Calculated properties

crystal  space group  method  result
strontium pyrovanadate (Sr2V2O7)  #2  DFT-r2SCAN  stiffness coefficient c45 -4.3 GPa; stiffness coefficient c46 -2.9 GPa; stiffness coefficient c56 -0.8 GPa
PdBi2CaO6  #146  DFT-r2SCAN  stiffness coefficient c15 -17.9 GPa
ZnLiRbO2  #119  DFT-r2SCAN  stiffness coefficient c11 141 GPa; stiffness coefficient c12 19.1 GPa; stiffness coefficient c13 25.7 GPa; stiffness coefficient c33 90.4 GPa; stiffness coefficient c44 9.8 GPa; stiffness coefficient c66 50.1 GPa
Sc5Re2C7  Cmmm  DFT-r2SCAN  stiffness coefficient c11 481 GPa; stiffness coefficient c12 107 GPa; stiffness coefficient c13 67.2 GPa; stiffness coefficient c22 353 GPa; stiffness coefficient c23 99.0 GPa; stiffness coefficient c33 347 GPa
Ti2KCl6  #12  r2SCAN+U+rVV10  stiffness coefficient c44 10.2 GPa; stiffness coefficient c55 10.6 GPa; stiffness coefficient c66 13.1 GPa; stiffness coefficient c15 -5.3 GPa; stiffness coefficient c25 3.5 GPa; stiffness coefficient c35 1.7 GPa
MgYRbTe3  #63  r2SCAN+rVV10  stiffness coefficient c44 4.2 GPa; stiffness coefficient c55 21.3 GPa; stiffness coefficient c66 16.1 GPa
ScCu2Se3  #12  DFT-r2SCAN  stiffness coefficient c46 3.7 GPa
Sn4RhNiBa2  #38  DFT-r2SCAN  stiffness coefficient c11 95.7 GPa; stiffness coefficient c12 58.6 GPa; stiffness coefficient c13 33.5 GPa; stiffness coefficient c22 103 GPa; stiffness coefficient c23 37.6 GPa; stiffness coefficient c33 70.0 GPa
Sm2Si2O7  P21/c  DFT-r2SCAN  stiffness coefficient c11 268 GPa; stiffness coefficient c12 50.2 GPa; stiffness coefficient c13 57.1 GPa; stiffness coefficient c22 199 GPa; stiffness coefficient c23 68.3 GPa; stiffness coefficient c33 246 GPa
HfCaCl6  #163  r2SCAN+rVV10  stiffness coefficient c11 29.1 GPa; stiffness coefficient c12 16.3 GPa; stiffness coefficient c13 4.9 GPa; stiffness coefficient c33 20.8 GPa; stiffness coefficient c44 5.7 GPa; stiffness coefficient c15 -1.5 GPa
Sc2YCaS4  #10  DFT-r2SCAN  stiffness coefficient c11 163 GPa; stiffness coefficient c12 47.1 GPa; stiffness coefficient c13 63.8 GPa; stiffness coefficient c22 162 GPa; stiffness coefficient c23 65.9 GPa; stiffness coefficient c33 149 GPa
Ba2SrHf2O7  I4/mmm  DFT-r2SCAN  stiffness coefficient c11 287 GPa; stiffness coefficient c12 67.6 GPa; stiffness coefficient c13 70.2 GPa; stiffness coefficient c33 234 GPa; stiffness coefficient c44 55.3 GPa; stiffness coefficient c66 76.7 GPa
Ag4Mg  #87  DFT-r2SCAN  stiffness coefficient c11 124 GPa; stiffness coefficient c12 69.9 GPa; stiffness coefficient c13 81.1 GPa; stiffness coefficient c33 111 GPa; stiffness coefficient c44 47.0 GPa; stiffness coefficient c66 35.2 GPa
IrCoV6  #200  DFT-r2SCAN  stiffness coefficient c11 449 GPa; stiffness coefficient c12 125 GPa; stiffness coefficient c44 102 GPa
Ga2Pt2Rh  #164  DFT-r2SCAN  stiffness coefficient c11 279 GPa; stiffness coefficient c12 140 GPa; stiffness coefficient c13 139 GPa; stiffness coefficient c33 281 GPa; stiffness coefficient c44 58.0 GPa; stiffness coefficient c14 -4.6 GPa
Ni3Er2B6  #65  DFT-r2SCAN  stiffness coefficient c11 372 GPa; stiffness coefficient c12 121 GPa; stiffness coefficient c13 113 GPa; stiffness coefficient c22 431 GPa; stiffness coefficient c23 93.2 GPa; stiffness coefficient c33 368 GPa